First-principles data

Crystal; Symmetry; Theory; Result
HfBaNa2F8; P2/m; r2SCAN shifted to the HSE06 gap; "principal index of refraction at λ = 589 nm with vibration direction 39° from c 1.44; refractive index for 589 nm light polarised parallel to the b-axis 1.46; refractive index at 589 nm for light polarized at 39° to a 1.46"
Ga2PdRh4Sc; P4/mmm; r²SCAN; volume per atom 14.4 Å^3/atom
ZnMg2F6; Pnnm; r2SCAN shifted to the HSE06 gap; "refractive index at 589 nm for light polarized along a 1.39; refractive index for 589 nm light polarised parallel to the b-axis 1.42; refractive index along the c axis at 589 nm 1.41"
Ni11Sc3Ge4; P63/mmc; r²SCAN; formation energy -0.46 eV atom⁻¹